Calculated properties

Compound & Space group & Theory & Remark & Result \\
\hline
AsCa2Ge2PRu4 & #38 & r²SCAN & - & cell volume 349.6 Å³; number of formula units Z 2; volume per atom 17.48 Å³ \\
HfTe2 & P-3m1 & rev-vdW-DF2 & - & cell volume 92.07 Å³; number of formula units Z 1; volume per atom 30.69 Å³ \\
Cl6MgScTl & #149 & PET-OMat-S (machine-learned potential) & - & cell volume (Z = 1) 268.5 Å³ \\
NiPt2Ag5 & Cmmm & EAM (force field) & - & cell volume 246.4 Å³; number of formula units Z 2; volume per atom 15.40 Å³ \\
cubic SrF2 & Fm-3m & r2SCAN0 & - & cell volume 191.9 Å³; number of atoms in the cell 12 \\
Ti2Al & P-62m & BLYP & - & cell volume (Z = 2) 104.5 Å³ \\
Sc2SSe2 & Immm & PET-OMat-S+D3(BJ) (machine-learned potential) & - & cell volume (10 atoms) 222.5 Å³ \\
BF9Ge3 & #14 & r2SCAN+rVV10 & - & cell volume 723.3 Å³; number of atoms in the cell 52 \\
CuMoO4 (copper molybdate) & #109 & r2SCAN+U & - & cell volume 260.6 Å³; number of atoms in the cell 24; volume per atom 10.86 Å³ \\
MgO2Sn & #99 & LDA & - & cell volume (Z = 1) 67.47 Å³ \\
SnTiV2 & #140 & PBE & - & cell volume 530.6 Å³; number of formula units Z 8 \\
Ni5Pt3Rh6 & #38 & r²SCAN & doubtful & cell volume (28 atoms) 368.3 Å³ \\
K2PtSb2 & Cmcm & PET-OMat-S (machine-learned potential) & - & cell volume (20 atoms) 671.6 Å³ \\
MgCN2 (magnesium cyanamide) & #166 & PET-MAD-S 1.6 (machine-learned potential) & - & cell volume (hexagonal axes) 130.5 Å³; number of atoms in the cell 12; volume per atom 10.88 Å³ \\
NiPd3Pt2Si3 & #6 & r²SCAN & - & cell volume 124.1 Å³; number of formula units Z 1 \\
CsZr4Si4Te4 & Cmmm & r²SCAN & - & cell volume (26 atoms) 711.4 Å³ \\
Fe4Ni6Si2Tb & #129 & PBE & - & cell volume (Z = 2) 320.3 Å³ \\
BeCr2NiO5 & #55 & r²SCAN & - & cell volume (36 atoms) 337.7 Å³; volume per atom 9.380 Å³ \\
NbO6Pb2Sn & #123 & LDA & - & cell volume 131.9 Å³; number of formula units Z 1; volume per atom 13.19 Å³ \\
AlC2Ni6Zn & #123 & MACE-MPA-0 (machine-learned potential) & - & cell volume 106.3 Å³; number of formula units Z 1 \\
Pb5SSeTe3 & #160 & HSE06 & - & cell volume (hexagonal axes) 953.3 Å³; number of formula units Z 3 \\
BeO6Si2Zn & #72 & r²SCAN & - & cell volume 488.4 Å³; number of formula units Z 4 \\
BrH4K5 & #166 & r²SCAN & - & cell volume (hexagonal axes, Z = 3) 763.6 Å³ \\
Ge4Si2Sr3 & #12 & r²SCAN & - & cell volume (18 atoms) 451.8 Å³ \\